Within r2SCAN, Hf vacancy in HfSiO4 (I41/amd) is found to have a metastable transition level above valence band (0/-1) of 0.86 eV, a metastable transition level above valence band (-1/-2) of 0.82 eV and a metastable transition level above valence band (-2/-3) of 1.13 eV. B8O (Cm) was studied in r2SCAN, where its strongest infrared line equals 1090 cm-1, its strongest infrared line's intensity equals 670 km/mol, its total infrared intensity equals 2203 km/mol and its highest polar longitudinal frequency equals 1172 cm-1.